Simulation summary

Formula	Space group	System	Theory	Remark	Result
Al6CaZn2	P4/mmm	-	DFT (r2SCAN)	metallic, and in good metals electrons carry most of the heat	B/G 2.19; longitudinal sound velocity vL 5.96 km s⁻¹; transverse acoustic velocity 3.18 km s⁻¹; Debye sound velocity vD 3.55 km s⁻¹; TD 405 K; minimum lattice thermal conductivity 1.0 W m⁻¹ K⁻¹
Pb2Cd3(SeO3)4I2	P2/c	-	DFT (r2SCAN)	-	effective hole mass parallel to b 2.0 m0; mh* (3° from a*) 6.1 m0; effective hole mass along a direction tilted 3° from the c axis 16 m0
FGaSe	Pnnm	-	r2SCAN+rVV10	-	Vzz(F) 12.0 ×10²¹ V/m²; EFG asymmetry (F) 0.06
c-zirconium(IV) nitride	I-43d	Cr replacing Zr	r2SCAN with HSE06 band edges	-	(+/0) charge transition level above the VBM 0.33 eV; (+/0) charge transition level below the CBM 1.23 eV; (0/-) charge transition level above the VBM 0.56 eV; (0/-) charge transition level below the CBM 1.00 eV
CaPr2Te4	I-42d	-	r2SCAN+rVV10	-	atomic volume 31 Å^3/atom
ClO2SrTl	P21/m	-	DFT (r2SCAN)	-	Vzz(Tl) -60.6 ×10²¹ V/m²; EFG asymmetry (Tl) 0.45; Vzz(Sr) 4.14 ×10²¹ V/m²; EFG asymmetry (Sr) 0.49; modulus of the strontium nuclear quadrupole coupling e²Qq/h 30.6 MHz; highest nuclear quadrupole resonance frequency of strontium 4.99 MHz
NiRuSe4	P21/c	-	DFT (r2SCAN)	-	magnetization M 0.0 μB per atom
Cl6GaIn2Na	R-3	-	optB88-vdW	-	average electron effective mass 0.84 m0